Co2NiBaCl8 (space group No. 147) was studied in r2SCAN+U shifted to the HSE06 gap, where its threshold energy for direct absorption of 1 per micrometer equals 4.42 eV, its calculated absorption onset energy minus bandgap equals 0.22 eV, its threshold energy for direct absorption of 10 per micrometer equals 4.50 eV, its direct optical absorption coefficient α at λ = 589 nm equals 0.00 per μm and its photovoltaic efficiency limit of a 0.5 μm film from direct optical transitions equals 0.0 %.
Ge (space group No. 139) was studied in r²SCAN, where its Ge 4s electron count per atom (filled states) equals 1.3, its band center ε_4s − EF of occupied Ge states equals -9.31 eV, its Ge 4p electron count per atom (filled states) equals 2.7 and its band center ε_4p − EF of occupied Ge states equals -3.81 eV.